Calculated properties

Task: estimate the r²SCAN with independent particles and HSE06's gap, at 589 nm result for BaZnGaF7 (P21/c) (gap: HSE06, wavelength: 589, thickness: 500).
Answer: n at 589 nm (for ħω < direct Eg) 1.512 and Δn at 589 nm (for hν < direct Eg) 0.012